{"formula": "tetragonal hafnium oxide", "xc": "SevenNet-0 (machine-learned potential)", "conventional cell volume [Å³]": 67.68, "number of atoms in the cell": 6}
{"formula": "BaOsGeO6", "sg": "P-31m", "xc": "MACE-MPA-0 (machine-learned potential)", "unit cell volume [Å³]": 277.2, "number of formula units Z": 2}
{"formula": "Cu3Ga4Se8", "sg": "#81", "xc": "DFT (r2SCAN)", "cell volume [Å³]": 339.4, "number of formula units Z": 1}
{"formula": "Ba3Ce2O7", "sg": "#36", "xc": "DFT (r2SCAN)", "unit cell volume (Z = 4) [Å³]": 876.0}
{"formula": "hexagonal TlNiF3", "sg": "P63/mmc", "xc": "DFT (r2SCAN)", "unit cell volume (30 atoms) [Å³]": 423.0}
{"formula": "Mg2TaN3", "sg": "#15", "xc": "hybrid DFT (HSE06)", "conventional cell volume [Å³]": 293.3, "number of formula units Z": 4, "volume per atom [Å³]": 12.22}
{"formula": "AgSbS2 (silver antimony sulfide)", "sg": "#13", "xc": "DFT (r2SCAN)", "volume of the conventional unit cell [Å³]": 357.8, "number of formula units Z": 4}
{"formula": "VPtNi", "sg": "#44", "xc": "SevenNet-0 (machine-learned potential)", "unit cell volume [Å³]": 78.31, "number of atoms in the cell": 6}
{"formula": "zincospiroffite (Zn2Te3O8)", "xc": "DFT (r2SCAN)", "unit-cell volume (52 atoms) [Å³]": 769.1}
{"formula": "RuW18S35", "sg": "#156", "xc": "vdW-DF3-opt2", "cell volume [Å³]": 956.3, "number of atoms in the cell": 54}
{"formula": "La3NbO7", "sg": "#63", "xc": "DFT (PBE)", "volume of the unit cell [Å³]": 667.8, "number of formula units Z": 4}
{"formula": "MgY2", "sg": "I4/mmm", "xc": "DFT (PBEsol)", "cell volume V (6 atoms) [Å³]": 168.6}
{"formula": "chalcopyrite cadmium silicon phosphide", "xc": "r2SCAN+D3(BJ)", "cell volume V (16 atoms) [Å³]": 334.8, "volume per atom [Å³]": 20.93}
{"formula": "Ag2IrWO6", "sg": "#65", "xc": "DFT (r2SCAN)", "unit-cell volume (Z = 2) [Å³]": 249.0}
{"formula": "Y2AlN3", "sg": "#71", "xc": "SevenNet-l3i5+D3(BJ) (machine-learned potential)", "cell volume V (12 atoms) [Å³]": 151.1, "volume per atom [Å³]": 12.59}
{"formula": "ordered In0.25Al0.25Ga0.5P0.25Sb0.75", "sg": "#8", "xc": "rev-vdW-DF2", "volume of the conventional unit cell (16 atoms) [Å³]": 464.8}